Computed values

Calculations on Cs2CuPdO4 (No. 38) with r2SCAN+U yield a resistivity times mean free path along worst axis of 416 ×10⁻¹⁶ Ω m² and a spin polarisation of current of -100 %. Calculations on Rh2AuSn4 (No. 166) with r²SCAN yield an elastic constant (C11) of 154 GPa, an elastic constant (C12) of 99.8 GPa, an elastic constant (C13) of 76.7 GPa, an elastic constant (C33) of 204 GPa, an elastic constant (C44) of 44.3 GPa and an elastic constant (C14) of -2.3 GPa. Calculations on La3Ni4Zn4 (Immm) with r²SCAN yield a volume of 18.4 Å³ per atom. Calculations on Na3CuO2 (No. 72) with r²SCAN yield a distance to the next valence band of 0.44 eV. With r²SCAN, we obtain for Ca2La4Mn2ON (No. 139) a net moment of 0.79 μB per atom. Calculations on Cs2RbEuF6 (P21/c) with r²SCAN yield a quadrupole coupling size (Rb) of 3.17 MHz and a highest NQR line (Rb) of 1.78 MHz. Calculations on Va_S in Si2SeS3 (No. 8) (site at 0.89 0 0.1, multiplicity 2, Wyckoff letter a) with r2SCAN+rVV10 with HSE06 band edges yield a zero phonon line (hole capture at charge -1) of 3.19 eV, a relaxation energy (hole capture at charge -1) of 0.62 eV, a mean phonon energy (hole capture at charge -1) of 29 meV, a lower bound on the Huang Rhys factor (hole capture at charge -1) of 21.3, a classical barrier to nonradiative capture (hole capture at charge -1) of 2.69 eV and an emission peak if radiative (hole capture at charge -1) of 2.58 eV. Calculations on K2NaMoF6 (No. 225) with r2SCAN+U yield a net moment of 0.30 μB per atom. Calculations on SrRhSn5 (No. 123) with r²SCAN yield a states at the Fermi level of 0.28 per eV per atom. Calculations on Ta_Zr in Zr2IrNi3Si4 (No. 115) (on 1 of 8 sublattice sites) with LDA yield a density of states within about 0.4 eV of the Fermi level of 0.404 states/eV per atom. Calculations on Mg2HgZnS4 (No. 156) with DD-PBE0 yield a calculated band gap of 2.48 eV. With r2SCAN+U, we obtain for MnSiO3 (No. 15) a hole mass (along b) of 15 m_e, a hole mass (at 17° from a) of 19 m_e and a hole mass (at 17° from the normal to the ab plane) of 35 m_e. With r²SCAN, we obtain for SrRuTeO6 (No. 149) (-2.25% (0001) biaxial strain) a largest spin moment on one atom of 1.281 μB, an energy relative to the unstrained cell of 13.40 meV/atom and a mean in-plane stress, positive in tension of -6.789 GPa. Calculations on Fe2RuIr6 (No. 2) with r²SCAN yield a shear modulus of 155 GPa, a Young's modulus of 398 GPa, a Poisson ratio of 0.28, a density of 18.4 g/cm³, a hydrostatic bulk modulus of 305 GPa and a universal anisotropy index of 0.08. Calculations on Zr4Zn2O (No. 12) with PBEsol with the coupling to phonons yield a Sommerfeld coefficient γ of 27.88 mJ/(mol K²). With r2SCAN+SOC, we obtain for LiYSe2 (No. 166) a undoped Seebeck coefficient (900 K) of -377 μV/K. Calculations on braunite (Mn7SiO12) (at T = 300 K) with r2SCAN+U yield a median free path (heat carriers) of 40 nm, a median speed (heat carriers) of 3.8 km/s and a median lifetime (heat carriers) of 9.8 ps. Calculations on MgNi2O4 (No. 8) with r2SCAN+U yield an electron mass (at 7° from [101]) of 1.0 m_e, an electron mass (at 13° from [10−1]) of 1.1 m_e and an electron mass (along b) of 1.2 m_e. With r2SCAN+rVV10, we obtain for FrCu2BrCl2 (No. 11) an energy above hull of 5 meV/atom, a density of 5.29 g/cm³ and a formation energy with spin-orbit coupling of -1.105 eV/atom. With HSE, we obtain for KLi2As (No. 59) an electronic permittivity of 5.43, a refractive index of 2.33, a birefringence of 0.075, a reflectance below the gap of 0.159 and an electronic polarisability of 13.2 Å³ per formula unit. Calculations on Zr2CoZn (No. 123) with r²SCAN yield a field gradient Vzz (Zr) of -0.46 ×10²¹ V/m², a field gradient's asymmetry (Zr) of 0.00, a quadrupole coupling size (Zr) of 1.94 MHz, a highest NQR line (Zr) of 0.581 MHz, a field gradient Vzz (Co) of -1.75 ×10²¹ V/m² and a field gradient's asymmetry (Co) of 0.00. With HSE, we obtain for AlAsS2 (P2/c) (at 3 GPa) a calculated band gap of 0.00 eV. With r2SCAN with HSE06 band edges, we obtain for Si_Mg in MgSiAsP (No. 24) a unpaired electrons (charge +2) of 0.00, a unpaired electrons (charge +1) of 1 and a unpaired electrons (charge 0) of 0.00. Calculations on IrGaS (No. 31) with AM05 yield a volume of 15.9 Å³ per atom. With r²SCAN, we obtain for TlBC4N4 (No. 88) a field gradient Vzz (Tl) of -2.49 ×10²¹ V/m², a field gradient's asymmetry (Tl) of 0.00, a field gradient Vzz (B) of 0.022 ×10²¹ V/m², a field gradient's asymmetry (B) of 0.00, a quadrupole coupling size (B) of 0.021 MHz and a highest NQR line (B) of 0.011 MHz. Calculations on Pd7Cu2Ag3 (No. 69) with r²SCAN yield a colour CIELAB (L*) of 83, a colour CIELAB (a*) of 0.00, a colour CIELAB (b*) of 5 and a colour CIELAB (C*) of 5. With r²SCAN, we obtain for BeCuGe2As4 (I-42m) a lowest optical phonon at the zone centre (negative if imaginary) of 89.87 cm⁻¹. Calculations on LaCo8P5 (No. 59) with r²SCAN yield a field gradient Vzz (La) of -9.34 ×10²¹ V/m², a field gradient's asymmetry (La) of 0.28, a quadrupole coupling size (La) of 46.5 MHz and a highest NQR line (La) of 9.89 MHz. Calculations on free holes in AgCu2NbSe4 (No. 111) with HSE06+SOC yield a Seebeck coefficient at 600 K (doping 1e+18 per cm³) of 627 μV/K, a Seebeck coefficient at 600 K (doping 1e+19 per cm³) of 430 μV/K, a Seebeck coefficient at 600 K (doping 1e+20 per cm³) of 242 μV/K and a Seebeck coefficient at 600 K (doping 1e+21 per cm³) of 94 μV/K. With GGA-PBEsol, we obtain for the (301) facet of Ti5Si4 (No. 62) a surface energy of 2.31 J/m². With r2SCAN, with independent particles, we obtain for Zr6In2N (No. 225) a film's extinction coefficient k at 365 nm of 2.58 and a film's refractive index n at 365 nm of 2.02. Calculations on Ra2YOsO6 (Fm-3m) with r²SCAN yield a mean Bader basin volume (Ra) of 24.9 Å³, a mean Bader basin volume (Y) of 12.0 Å³, a mean Bader basin volume (Os) of 10.6 Å³ and a mean Bader basin volume (O) of 13.1 Å³.